Computed values

We ran r²SCAN on rhombohedral BaPdAuZn (space group #160) and found that its bulk resistivity times mean free path along the axis where the product is largest is 47.1 ×10⁻¹⁶ Ω m².
When tetragonal YAgAuSi2 (space group #119) is calculated with r²SCAN, the bulk resistivity times mean free path along the axis where the product is largest is 20.8 ×10⁻¹⁶ Ω m².
We ran r²SCAN on monoclinic PdCuGa (space group #12) and found that its bulk resistivity times mean free path along the axis where the product is largest is 13.6 ×10⁻¹⁶ Ω m².
When monoclinic Sr3Pt3Ga8 (space group #12) is calculated with r²SCAN, the bulk resistivity times mean free path along the axis where the product is largest is 51.0 ×10⁻¹⁶ Ω m².
We ran r²SCAN on hexagonal LaYIn6 (space group #187) and found that its bulk resistivity times mean free path along the axis where the product is largest is 29.2 ×10⁻¹⁶ Ω m².
When tetragonal TaRu3Si2 (space group #123) is calculated with r²SCAN, the bulk resistivity times mean free path along the axis where the product is largest is 40.1 ×10⁻¹⁶ Ω m².
We ran r2SCAN+rVV10 on monoclinic RhTi2Se6 (space group #12) and found that its bulk resistivity times mean free path along the axis where the product is largest is 346 ×10⁻¹⁶ Ω m².
We ran r²SCAN on orthorhombic Hf6MoZn5 (space group #65) and found that its bulk resistivity times mean free path along the axis where the product is largest is 31.8 ×10⁻¹⁶ Ω m².
When monoclinic Mn5Pd6Ge (space group #12) is calculated with r²SCAN, the bulk resistivity times mean free path along the axis where the product is largest is 30.4 ×10⁻¹⁶ Ω m² and the current spin polarization is 14 %.
When La3PdPt2Sn3 (space group P-62m) is calculated with r²SCAN, the bulk resistivity times mean free path along the axis where the product is largest is 50.8 ×10⁻¹⁶ Ω m².
When tetragonal Pd12Al3Bi (space group #123) is calculated with r²SCAN, the bulk resistivity times mean free path along the axis where the product is largest is 21.1 ×10⁻¹⁶ Ω m².
When tetragonal ZrTi2Rh3 (space group #123) is calculated with r²SCAN, the bulk resistivity times mean free path along the axis where the product is largest is 26.0 ×10⁻¹⁶ Ω m² and the current spin polarization is 3 %.
When tetragonal TmCr2Si2 (space group #139) is calculated with r²SCAN, the bulk resistivity times mean free path along the axis where the product is largest is 25.9 ×10⁻¹⁶ Ω m².
We ran r²SCAN on hexagonal Ti6In2Si (space group #189) and found that its bulk resistivity times mean free path along the axis where the product is largest is 50.6 ×10⁻¹⁶ Ω m².
When orthorhombic Mg2Pd3Al5 (space group #36) is calculated with r²SCAN, the bulk resistivity times mean free path along the axis where the product is largest is 32.7 ×10⁻¹⁶ Ω m².
We ran r²SCAN on orthorhombic Ti3NiIr2In2Al (space group #38) and found that its bulk resistivity times mean free path along the axis where the product is largest is 164 ×10⁻¹⁶ Ω m².